BO₆Sb₃ in #2 by r²SCAN -> conventional cell volume 330.8 Å³, number of atoms in the cell 20
Al₂SSe₃Sn₂ in #42 by HISS -> volume of the conventional unit cell (32 atoms) 820.9 Å³
As₇GaIn₆ in #160 by PBE -> unit cell volume (hexagonal axes) 1210 Å³, number of atoms in the cell 42
Ba₂O₈Sr₄Zr in #139 by SevenNet-0 (machine-learned potential) -> conventional cell volume (Z = 2) 574.0 Å³, volume per atom 19.13 Å³
MgAlGaSnAs4 in I-4 by r2SCAN+D3(BJ) -> conventional cell volume (Z = 2) 395.5 Å³
rutile vanadium dioxide in #136 by PBEsol -> volume of the conventional unit cell (6 atoms) 57.49 Å³, volume per atom 9.582 Å³
Lu5Sn3O in P63/mcm by r²SCAN -> unit cell volume (18 atoms) 402.5 Å³
KAg2VS4 in I-42m by PBE -> conventional cell volume 390.6 Å³, number of atoms in the cell 16
molybdenum(VI) oxide in #129 by PBE -> cell volume V 118.0 Å³, number of atoms in the cell 8
YSi2NbO8 in I-4 by PBEsol -> unit cell volume 237.5 Å³, number of formula units Z 2
Li₂NbO₆V in #148 by CHGNet 0.3.0 (machine-learned potential) -> unit-cell volume (hexagonal axes, Z = 3) 311.9 Å³, volume per atom 10.40 Å³
MoRhTi₂ in #225 by r²SCAN -> cell volume 240.9 Å³, number of formula units Z 4, volume per atom 15.06 Å³
S₃SeTeZn₅ in #44 by PET-OMAD-S (machine-learned potential) -> unit cell volume (20 atoms) 428.8 Å³
Cu₂LiTaTe₄ in #121 by r2SCAN+rVV10 -> cell volume (16 atoms) 426.4 Å³, volume per atom 26.65 Å³
BaIr4As12 in Im-3 by r²SCAN -> cell volume 646.0 Å³, number of formula units Z 2
Tl2HfBr6 in Fm-3m by PBE -> conventional cell volume (Z = 4) 1248 Å³